First-principles data

Ru<sub>4</sub>ThB<sub>4</sub> (I4<sub>1</sub>/acd) was studied in DFT-r2SCAN, where its volume of the conventional unit cell (72 atoms) equals 860.4 Å³ and its volume per atom equals 11.95 Å³.
Within DFT-PBEsol, ZrFe2Sn (Fm-3m) is found to have a volume of the conventional unit cell of 233.9 Å³ and a number of atoms in the cell of 16.
Within DFT-PBE, luzonite-type Ga<sub>3</sub>AlAs<sub>4</sub> is found to have a volume of the conventional unit cell of 191.0 Å³ and a number of formula units Z of 1.
Cs2SiAs2 (Ibam) was studied in HSEsol, where its volume of the conventional unit cell equals 693.2 Å³, its number of atoms in the cell equals 20 and its volume per atom equals 34.66 Å³.
NiCd (R-3m) was studied in MS0, where its volume of the conventional unit cell (hexagonal axes, 18 atoms) equals 271.0 Å³.
Within DFT-r2SCAN, AlLuYLaO<sub>6</sub> (R3) is found to have a volume of the conventional unit cell (hexagonal axes) of 373.2 Å³ and a number of formula units Z of 3.
karrooite (Ti<sub>2</sub>MgO<sub>5</sub>) (Cmcm) was studied in PET-OMAD-S (machine-learned potential), where its volume of the conventional unit cell equals 361.4 Å³ and its number of atoms in the cell equals 32.
InPt<sub>2</sub>Tb (P6<sub>3</sub>/mmc) was studied in DFT-r2SCAN, where its volume of the conventional unit cell (8 atoms) equals 161.8 Å³.
Within DFT-PBE, Ir<sub>3</sub>Fe (Pm-3m) is found to have a volume of the conventional unit cell (4 atoms) of 55.48 Å³.
Os<sub>4</sub>Ti<sub>3</sub>Ge (Im-3m) was studied in DFT-r2SCAN, where its volume of the conventional unit cell equals 229.6 Å³, its number of atoms in the cell equals 16 and its volume per atom equals 14.35 Å³.
Within OFR2, Re<sub>7</sub>V (P4/mmm) is found to have a volume of the conventional unit cell (Z = 1) of 115.6 Å³.
Within r2SCAN+rVV10, TaS<sub>2</sub>Cl<sub>2</sub> (C2/m) is found to have a volume of the conventional unit cell (Z = 4) of 429.6 Å³ and a volume per atom of 21.48 Å³.
Al3AsS3 (Cm) was studied in DFT-PBEsol, where its volume of the conventional unit cell (14 atoms) equals 310.2 Å³ and its volume per atom equals 22.15 Å³.
Within DFT (LDA), AuAg (Fd-3m) is found to have a volume of the conventional unit cell of 527.0 Å³, a number of formula units Z of 16 and a volume per atom of 16.47 Å³.
Ca<sub>6</sub>SiO<sub>8</sub> (Fm-3m) was studied in DFT-r2SCAN, where its volume of the conventional unit cell equals 810.6 Å³, its number of atoms in the cell equals 60 and its volume per atom equals 13.51 Å³.
Pb<sub>7</sub>In<sub>2</sub>Li<sub>2</sub>Cs<sub>4</sub> (C2) was studied in DFT-r2SCAN, where its volume of the conventional unit cell equals 1294 Å³ and its number of formula units Z equals 2.
CsBrCl2 (R-3m) was studied in PBE0, where its volume of the conventional unit cell (hexagonal axes, Z = 3) equals 420.7 Å³.
Within DFT-PBEsol, Mo<sub>8</sub>NiCr<sub>7</sub>B<sub>8</sub> (Cm) is found to have a volume of the conventional unit cell of 505.7 Å³ and a number of atoms in the cell of 48.
Within DFT (LDA), ordered In<sub>0.5</sub>Sc<sub>0.5</sub>N (P3m1) is found to have a volume of the conventional unit cell of 56.97 Å³, a number of atoms in the cell of 4 and a volume per atom of 14.24 Å³.
Zr<sub>7</sub>LaSr<sub>16</sub>O<sub>32</sub> (P-1) was studied in r2SCAN0, where its volume of the conventional unit cell (56 atoms) equals 873.0 Å³.
Within DFT-r2SCAN, orthorhombic PbCaO<sub>3</sub> is found to have a volume of the conventional unit cell of 273.8 Å³, a number of formula units Z of 4 and a volume per atom of 13.69 Å³.
AlAu<sub>4</sub>Ag (Cmmm) was studied in DFT-r2SCAN, where its volume of the conventional unit cell (Z = 4) equals 432.0 Å³.
Within EAM (force field), AuCoZr<sub>4</sub> (I422) is found to have a volume of the conventional unit cell (12 atoms) of 246.2 Å³ and a volume per atom of 20.52 Å³.
Within DFT-r2SCAN, O6Ra5Y (C2/m) is found to have a volume of the conventional unit cell (24 atoms) of 511.4 Å³ and a volume per atom of 21.31 Å³.